* NbCoAl$_{2}$ [I$\bar{4}$m2]: PBEsol cell volume (8 atoms) 113.2 Å³
* Co$_{2}$Cu$_{3}$Pt$_{3}$ [Pm]: EAM (force field) cell volume 98.69 Å³, number of atoms in the cell 8
* Sn$_{5}$GeC$_{4}$ [Imm2]: PBEsol cell volume 357.1 Å³, number of formula units Z 2
* TaNb2C3 [Immm]: PBE cell volume 134.6 Å³, number of atoms in the cell 12, volume per atom 11.22 Å³
* ordered AlP$_{0.5}$As$_{0.5}$ [R3m]: MACE-MPA-0 (machine-learned potential) cell volume (hexagonal axes) 263.2 Å³, number of atoms in the cell 12, volume per atom 21.93 Å³
* C8H10S4 [P21]: HSE06+D3 cell volume (44 atoms) 512.9 Å³
* Ca2Mn6As5 [I4/mmm]: PBE cell volume 445.6 Å³, number of formula units Z 2
* CaMg$_{15}$Si$_{8}$ [R3m]: r2SCAN cell volume (hexagonal axes, 72 atoms) 1575 Å³, volume per atom 21.88 Å³
* InAl3Sb4 [P-43m]: r2SCAN+rVV10 cell volume (8 atoms) 243.5 Å³, volume per atom 30.44 Å³
* CaAu$_{2}$ZrSe$_{4}$ [I$\bar{4}$m2]: PBE cell volume (16 atoms) 398.5 Å³
* TiBe$_{3}$ [P6$_{3}$/mmc]: r2SCAN cell volume (Z = 2) 82.72 Å³
* rocksalt lead telluride: RPBE cell volume (Z = 4) 293.3 Å³, volume per atom 36.66 Å³